First-principles data

formula	space group	theory	result
NiSmSi3	Cmmm	DFT-r2SCAN	cell volume (20 atoms) 334.8 Å³
V2Mg2O7	P-1	DFT-HSE06	unit-cell volume 267.4 Å³; number of formula units Z 2; volume per atom 12.16 Å³
Al3PAsSb	Cm	DFT-PBEsol	cell volume (Z = 4) 575.3 Å³; volume per atom 23.97 Å³
monoclinic Y2O3	-	PET-MAD-S 1.6+D3(BJ) (machine-learned potential)	conventional cell volume 409.3 Å³; number of atoms in the cell 30
ZnLaSr4	P4/mmm	vdW-DF2	cell volume (6 atoms) 263.7 Å³; volume per atom 43.94 Å³
NiTe2	P63/mmc	rVV10	cell volume V (6 atoms) 149.3 Å³; volume per atom 24.88 Å³
CaBe2As2	P-3m1	PBE+D3(BJ)	unit-cell volume 85.18 Å³; number of formula units Z 1; volume per atom 17.04 Å³
ZrCoF6	P-1	r2SCAN+U	volume of the unit cell (Z = 1) 119.6 Å³
ordered In0.5Al0.5N	Pmc2_1	PET-OMat-S (machine-learned potential)	conventional cell volume 104.7 Å³; number of atoms in the cell 8; volume per atom 13.09 Å³
ordered Sn0.2Si0.8C	I-4m2	DFT-PBEsol	unit cell volume 226.7 Å³; number of atoms in the cell 20
KRh2As2	I4/mmm	DFT-r2SCAN	volume of the conventional unit cell 214.5 Å³; number of formula units Z 2; volume per atom 21.45 Å³
Ti2ScBiBa2O9	Cmmm	DFT-r2SCAN	volume of the unit cell (30 atoms) 386.4 Å³